* Ac3InO (Pm-3m, No. 221): revTPSS conventional cell volume 145.2 Å³, number of atoms in the cell 5
* K2NiF6 (Fm-3m, No. 225): DFT (PBEsol) unit-cell volume (Z = 4) 516.0 Å³, volume per atom 14.33 Å³
* HgAl2Se2 (C2/m): DFT-LDA unit-cell volume (10 atoms) 253.2 Å³
* Co5Ni4Cu3 (Cm): DFT (PBEsol) conventional cell volume (24 atoms) 254.9 Å³
* YTiNbO6 (P21/m): r2SCAN meta-GGA conventional cell volume (Z = 4) 422.3 Å³
* Mg2InSbN4 (Pmn21, No. 31): r2SCAN meta-GGA conventional cell volume 222.7 Å³, number of formula units Z 2
* InAlSn2 (P4/mmm, No. 123): optB88-vdW volume of the conventional unit cell 102.9 Å³, number of formula units Z 1
* ScGaN2 (P3m1, No. 156): PET-OMat-S (machine-learned potential) cell volume 105.6 Å³, number of formula units Z 2, volume per atom 13.21 Å³